First-principles data

Li2PaIrO6 (lithium protactinium iridium oxide) [No. 148] was studied in DFT-r2SCAN, where its Ir-projected spin moment magnitude from a calculation with spin-orbit coupling equals 0.70 Bohr magnetons. A neutral C vacancy in MgV4AlC2 [P-6m2] (32-atom cell, from the pure elements) was studied in DFT-PBEsol, where its E_f equals 3.03 eV. A vacant Sr site in Sr2O(CN2) [No. 166] was studied in r2SCAN with HSE06 band edges, where its E(−/2−) - E_VBM equals 1.68 eV and its E_CBM - E(−/2−) equals 3.23 eV. Within DFT-r2SCAN, hexagonal Pm2O3 (remark: without LO-TO splitting) is found to have a highest-frequency Γ mode without LO–TO splitting of 474 cm⁻¹. SnGeSe4 [No. 5] (-3% uniaxial strain along [100], other dimensions held) was studied in DFT-PBEsol, where its lowest optical-branch frequency at the BZ center (negative for an imaginary mode) equals 39.64 cm⁻¹. Within r2SCAN+U, BaMnF5 [P212121] is found to have a compression modulus of 47 GPa. Ba3Se2S [Immm] was studied in r2SCAN+rVV10, where its electron effective mass m_n* (density of states) equals 1.0 m₀, its effective DOS N_c (T = 300 K) equals 2.5e+19 cm⁻³, its gap to the next-higher conduction band equals 0.43 eV, its hole effective mass m_h* equals 0.86 m₀, its m*_DOS,h equals 2.0 m₀ and its N_V (300 K) equals 6.9e+19 cm⁻³. Within DFT-r2SCAN, K2Ru3O8 (potassium ruthenium oxide) [No. 12] is found to have a volume of 14.8 Å³/atom. Within r2SCAN+rVV10, NaLiNpBr6 (sodium lithium neptunium bromide) [No. 163] is found to have an energy above the ground-state hull of 0.0 meV/atom, an atomization energy per atom of 3.54 eV atom⁻¹, a density ρ of 4.61 g/cm^3 and a ΔE_f with SOC of -1.698 eV atom⁻¹. C18H8S4 [No. 14] was studied in TASK, where its directionally averaged hole effective mass (harmonic mean) equals 1.636 m₀. Within r2SCAN + spin-orbit coupling, Cu2BeSnS4 [I-42m] is found to have a VB spin splitting of 0.00 meV, a coefficient α of the SOC-induced valence-band spin splitting of 0.06 eV Å, a conduction-electron spin splitting of 2 meV and a linear spin-splitting coefficient of the conduction band of 0.27 eV Å. Zn3As2O6 [No. 14] was studied in DFT-r2SCAN, where its ratio of bulk to shear moduli (K/G) equals 1.87, its longitudinal sound velocity v_L equals 3.60 km/s, its v_t equals 2.01 km/s, its Debye velocity equals 2.24 km/s, its Debye temperature θ_D equals 268 K and its minimum lattice thermal conductivity equals 0.68 W m-1 K-1. intermetallic NbPtCo2 [No. 38] was studied in DFT-r2SCAN, where its magnetic moment equals 0.47 Bohr magnetons per atom. Within r2SCAN+rVV10, Rb2PuBr4F2 [No. 12] is found to have a m_h* at 23° from [101] of 0.81 m₀, a m_h* at 15° from [10−1] of 2.0 m₀ and a hole effective mass along b of 2.3 m₀. Tl2ScPaSe4 (thallium scandium protactinium selenide) [No. 10] was studied in r2SCAN+rVV10, where its thallium 6s occupation number per atom equals 1.9, its DOS-weighted average of E − E_F over occupied Tl 6s states equals -6.09 eV, its thallium 6p occupation number per atom equals 1.0, its scandium 3d occupation number per atom equals 1.7, its protactinium 6d occupation number per atom equals 2.6 and its protactinium 5f occupation number per atom equals 1.8. Within MACE-MPA-0 (machine-learned potential), Ba2CuSe3 (barium copper selenide) [No. 71] is found to have a lowest optical-branch frequency at the BZ center (negative for an imaginary mode) of 32.14 cm⁻¹.